1. strontium feldspar (SrAl2Si2O8): r2SCAN+rVV10 largest acousto-optic figure of merit for longitudinal sound 0.59 10⁻¹⁵ s³/kg, largest Brillouin figure n⁷p²/ρv 42.6 10⁻⁹ m² s/kg, change of the mean refractive index with pressure 2.69 10⁻³ per GPa
2. Hg3Te2IBr (C2/m, no. 12): r2SCAN+rVV10 shear modulus 8.6 GPa, Young's modulus 23.0 GPa, Poisson ratio 0.33, density 7.61 g/cm³, hydrostatic bulk modulus 22.6 GPa, universal anisotropy index 0.54 [measured: Hg3Te2IBr (monoclinic): density 7.585 g/cm³ (calculated from lattice parameters, X-ray density)]
3. dysprosium phosphide (DyP) (Fm-3m, no. 225): r2SCAN+SOC (remark: The undoped crystal's own electrons and holes change the coefficient by 10 μV/K or more up to 10²⁰ per cm³ at 300 K, up to 10²¹ at 600 K and up to 10²¹ at 900 K, and the second set's often at heavier doping and lower temperature too. Those values, of which some even have their sign reversed, hang on the overlap, and on giving electrons and holes the same relaxation time. r2SCAN can close a real gap. In the DFT code and without spin-orbit coupling, HSE06 gives these bands no gap) undoped carriers of each sign (300 K) 3.1e+20 per cm³, undoped carriers of each sign (600 K) 3.3e+20 per cm³, undoped carriers of each sign (900 K) 3.6e+20 per cm³
4. Sr7HfN6 (Pbcn): DFT-r2SCAN bulk modulus 54 GPa
5. Mo (Im-3m, no. 229), vacancy-mediated Ta diffusion on the Mo sublattice, bcc: DFT-r2SCAN migration barrier (in all three dimensions) 1.50 eV, top of the highest hop in which the guest moves 1.46 eV, activation energy of diffusion 4.58 eV, vacancy formation energy 3.07 eV, solute-vacancy binding energy (positive if they attract) -0.01 eV [measured: Mo (phase not stated): activation energy of diffusion 4.9 eV (for Ta, 2098 to 2449 K, tracer)]
6. lithium tantalum niobium oxide (Li2TaNbO6) (R3, no. 146): DFT-r2SCAN electronic permittivity 4.79, ionic permittivity 32.1, refractive index 2.19, birefringence 0.021, reflectance below the gap 0.139, electronic polarisability 14.1 Å³ per formula unit
7. 1L MoSi2N4/Re(10-10) interface: r2SCAN+rVV10 unrelaxed work of separation 0.528 J/m², spacing 2.99 Å, work function of the contact 4.80 eV, change of vacuum level on adding the sheet -1.03 eV
8. intermetallic MnCo5 (C2/m, no. 12): DFT-r2SCAN states at the Fermi level per eV per atom of its element (Mn 3d) 0.33, states at the Fermi level per eV per atom of its element (Co 3d) 0.77
9. W2Ni5Pt5 (C2/m): DFT-r2SCAN states at Fermi level with spin-orbit coupling 0.71 per eV per atom, cohesive energy with spin-orbit coupling 5.46 eV/atom
10. intermetallic Pt9CuAl2 (P4/mmm, no. 123): DFT-r2SCAN interband ε2 (0.5 eV) 71, interband ε2 (0.75 eV) 46, interband ε2 (1 eV) 39, interband ε2 (1.25 eV) 27, interband ε2 (1.5 eV) 25, interband ε2 (2 eV) 35
11. cesium cadmium arsenide (CsCdAs) (P4/nmm, no. 129): PET-OMAD-S (machine-learned potential) shear modulus (Hill average) 13.31 GPa, Young's modulus (Hill average) 32.70 GPa, elastic constant C11 49.94 GPa, elastic constant C12 7.82 GPa, elastic constant C13 11.73 GPa, elastic constant C33 25.12 GPa
12. rubidium scandium protactinium telluride (Rb3Sc2PaTe6) (C2/m, no. 12): r2SCAN+rVV10 field gradient Vzz (Sc) -0.41 ×10²¹ V/m², field gradient's asymmetry (Sc) 0.93, quadrupole coupling size (Sc) 2.16 MHz, highest NQR line (Sc) 0.420 MHz